Task: estimate the GGA-PBEsol result for Rh₂CoPb [No. 139].
Answer: Young's modulus (Voigt–Reuss–Hill average) 162.7 GPa, second-order elastic constant C11 229.2 GPa, second-order elastic constant C12 164.6 GPa, second-order elastic constant C13 174.7 GPa, second-order elastic constant C33 262.4 GPa and second-order elastic constant C44 87.33 GPa